| crystal | symmetry | theory | remark | total spin moment per formula unit [μB] |
|---|---|---|---|---|
| Se11S | C2, #5 | r²SCAN+rVV10 | - | 0.00 |
| TlInSn2S4 (thallium indium tin sulfide) | C2/m, #12 | r²SCAN+rVV10 | - | 0.00 |
| EuNiSi3 (europium nickel silicide) | I4mm, #107 | GGA-PBEsol | - | 6.61 |
| C40 tantalum disilicide | - | HSEsol | - | 0.00 |
| Ba2MnZn2As2O2 | I4/mmm, #139 | r²SCAN | the magnetic order is undecided | 4.9 |
| Gd4SnSe3 (gadolinium tin selenide) | R-3m, #166 | HSE | the magnetic order is undecided | 29.00 |
| Na2Co2Si2O7 | Ama2, #40 | r²SCAN | - | 0.00 |
| AgGaGeS4 | I-4 | r²SCAN | - | 0.00 |
| Ag2Cr3TaS8 (silver chromium tantalum sulfide) | P2/m, #10 | r²SCAN | - | 0.00 |
| beta-zinc phosphate | - | r²SCAN+rVV10 | - | 0.00 |
| FeHf2ZrN5 (iron hafnium zirconium nitride) | Cmcm, #63 | r²SCAN | - | 0.00 |
| Sr5PbGaN3 | Pnma | r²SCAN+rVV10 | - | 0.00 |
| CNCl3 | Pnma | r²SCAN+D4 | - | 0.00 |
| intermetallic NiCuZn2 | P4/mmm, #123 | r²SCAN | - | 0.00 |
| intermetallic RuNi6Cu | P4/mmm, #123 | vdW-DF-cx | - | 1.05 |
| cesium hexachloroiridate(IV) (Cs2IrCl6) | I4/mmm, #139 | r²SCAN | - | 0.00 |
| GdPaZr4O12 (gadolinium protactinium zirconium oxide) | C2/m, #12 | r²SCAN | the magnetic order is undecided | 7.00 |
| intermetallic Co2Pt | Pnma, #62 | r²SCAN | - | 4.3 |
| CaCo2P2 (calcium cobalt phosphide) | I4/mmm, #139 | r²SCAN | - | 1.41 |
| C8H24N6NiO4 | P-1, #2 | M08-SO | - | 2.00 |
| intermetallic Y3CoAg2 | P4/mmm, #123 | GGA-PBEsol | another spin order may be lower | 0.62 |
| HfNiSiAs | P4/nmm, #129 | LDA | - | 0.00 |
| Pd2Sb (palladium antimonide) | Fm-3m, #225 | r²SCAN | - | 0.00 |
| CaIn2F8 (calcium indium fluoride) | C2/m, #12 | r²SCAN | - | 0.00 |